When Al4Ca2Cu3Zn [P-4m2] is calculated with r2SCAN meta-GGA, the mean Ca Bader volume is 14.0 Å^3, the mean Cu Bader volume is 25.6 Å^3, the mean Zn Bader volume is 22.4 Å^3 and the mean Al Bader volume is 13.4 Å^3. When a Hf(0001) contact to monolayer phosphorene is calculated with r2SCAN+rVV10 (remark: the sheet didn't stay whole), the unrelaxed work of adhesion is 4.89 J m-2, the interlayer spacing at the contact is 1.90 Å, the contact work function is 4.51 eV and the shift of the vacuum level caused by the 2D overlayer is -0.0604 eV. We ran r2SCAN+rVV10 on FrPbSb [C2/m] and found that its Re(ε) at 633 nm is 13 and its Im(ε) at 633 nm is 6.6. We ran r2SCAN meta-GGA on α-Si3Ta5 [I4/mcm] and found that its B0 is 225 GPa. When Ga3N7Sc4 [Immm] is calculated with DFT (PBEsol) (remark: without LO-TO splitting), the highest Γ-point phonon frequency is 671 cm-1. When BaAg2HfSe4 [I222] is calculated with r2SCAN and r2SCAN+rVV10, the optical dielectric constant is 6.83, the ε_ionic is 6.21, the index of refraction (n) is 2.61, the Δn is 0.114, the sub-gap reflectivity R is 0.199 and the electronic polarizability αe is 34.9 Å³ per formula unit. When orthorhombic CrI2 is calculated with r2SCAN+U+rVV10 shifted to the HSE06 gap, the theoretical absorption onset relative to the band gap is 0.13 eV, the photon energy at which the direct absorption coefficient reaches 10 μm⁻¹ is 2.67 eV, the absorption coefficient at 589 nm from direct transitions is 0.00 per μm and the theoretical maximum power conversion efficiency of a 0.5 μm thick solar cell from direct absorption is 9.1 %. We ran vdW-DF-cx on ordered Sc0.5Al0.5N [R-3m] (external pressure of 10 GPa) and found that its theoretical energy gap is 0.69 eV. When PdSe8SrV2 [P-3] is calculated with r2SCAN+D3(BJ), the cell volume per atom is 24.4 Å³ per atom. We ran r2SCAN with HSE06 band edges on As_Sb in half-Heusler NbRuSb [F-43m] (growth conditions giving the lowest defect formation energy) and found that its defect formation energy at mid-gap is 0.24 eV. We ran HSE06 hybrid DFT on interstitial H in wurtzite BeO [P63mc] and found that its (+/−) charge transition level above the VBM is 5.28 eV and its (+/−) charge transition level below the CBM is 4.29 eV. We ran r2SCAN meta-GGA on AsSSn2 [R-3m] (uniaxial ε_[11-20] = -3.6%, ε⊥ = 0) and found that its lowest ω_opt(Γ) (< 0 if imaginary) is 15.38 cm-1. We ran r2SCAN+rVV10 on AuBaTe3Y [Pnma] and found that its me*[010] is 0.34 m0, its a-axis electron effective mass is 1.4 m0 and its electron effective mass me* along the c direction is 1.6 m0. We ran PET-MAD, harmonic, on a structure that the potential relaxed and DFT didn't on CdCl2 [R-3m] (remark: without LO-TO splitting) and found that its highest Γ-point phonon frequency is 224 cm-1. We ran r2SCAN meta-GGA on the (001) surface of Ti2MoGe6 [C222] (13.4 Å film) and found that its N(E) within ~0.2 eV of EF is 0.647 states/eV per atom. When ordered In0.25Ga0.75As [Pmm2] (+0.5% (010) biaxial strain) is calculated with PET-OMAD-S (machine-learned potential), the lowest ω_opt(Γ) (< 0 if imaginary) is 50.58 cm-1.